| Compound | Space group | Functional | Remark | Result |
|---|---|---|---|---|
| lanthanum zinc titanate | R3̄, #148 | PBEsol | - | unit cell volume (hexagonal axes) 362.4 Å³; number of formula units Z 3 |
| Ca2NbO4 | Pbam | r2SCAN | - | unit cell volume (14 atoms) 179.9 Å³ |
| quartz-type germanium(IV) oxide | - | PBE | - | conventional cell volume (Z = 3) 127.6 Å³ |
| RuCo₅Sc₆ | Immm, #71 | r2SCAN | - | volume of the unit cell 374.9 Å³; number of atoms in the cell 24 |
| cubic perovskite MoPbO₃ | - | SevenNet-l3i5 (machine-learned potential) | - | volume of the unit cell (Z = 1) 69.02 Å³ |
| RhMo2Te4 | P-1 | r2SCAN+rVV10 | - | volume of the unit cell 351.0 Å³; number of formula units Z 2 |
| GaB3N3P | Amm2 | GFN1-xTB (tight binding) | doubtful: it relaxed to a cell whose proportions differ from the given one's by over 8% | unit cell volume 222.7 Å³; number of formula units Z 2; volume per atom 13.92 Å³ |
| RuRh2Pt | I-4m2 | r2SCAN | - | volume of the conventional unit cell 112.2 Å³; number of formula units Z 2; volume per atom 14.02 Å³ |
| SnCs₂Cl₂At₂ | I4/mmm, #139 | PBEsol | - | volume of the conventional unit cell 590.3 Å³; number of atoms in the cell 14; volume per atom 42.16 Å³ |
| ZrTiN₂ | P6̄m2, #187 | PET-OMat-S (machine-learned potential) | - | unit cell volume 43.64 Å³; number of atoms in the cell 4 |
| InAsSe | C2/m, #12 | vdW-DF-cx | - | volume of the conventional unit cell 304.8 Å³; number of formula units Z 4 |
| IrThH₅ | Pmc2₁, #26 | r2SCAN | - | volume of the unit cell 133.7 Å³; number of atoms in the cell 14 |